DFT results

triclinic AlGaZnTeSe₃ [P1, No. 1], at 600 K by r2SCAN+rVV10 → 3rd-order/2nd-order force ratio in percent for thermal displacements with classical statistics 25, percent of heat-carrying phonon scattering due to four-phonon processes 14, coherences' conductivity κC as a percentage of total lattice thermal conductivity 2